Calculated properties

Calculations on kotulskite (palladium monotelluride) (space group P6_3/mmc) with Eliashberg theory (on r2SCAN's linear response, with PBEsol's spin-orbit correction) yield a coherence length ξ of the defect-free superconductor from r2SCAN, with any correction for spin-orbit interaction of 102 nm, a λ⟨ω²⟩ (r2SCAN, with any SOC correction) of 96 meV² and a logarithmic average phonon frequency ω_log in r2SCAN, including any spin-orbit correction of 9.3 meV.

With Eliashberg theory (on r2SCAN's linear response, with PBEsol's spin-orbit correction), we obtain for orthorhombic HfYN2 (space group Pmmn) (spin-orbit: if heavy) a coherence length ξ of the defect-free superconductor from r2SCAN, with any correction for spin-orbit interaction of 296 nm, a r2SCAN pairing gap variation over the Fermi surface, with spin-orbit correction if any of 61 % and a λ⟨ω²⟩ (r2SCAN, with any SOC correction) of 879 meV².

Calculations on tetragonal Ta4N5 (space group I4/m) with Eliashberg theory (on r2SCAN's linear response, with PBEsol's spin-orbit correction) yield a coherence length ξ of the defect-free superconductor from r2SCAN, with any correction for spin-orbit interaction of 34 nm, a λ⟨ω²⟩ (r2SCAN, with any SOC correction) of 850 meV² and a logarithmic average phonon frequency ω_log in r2SCAN, including any spin-orbit correction of 9.5 meV.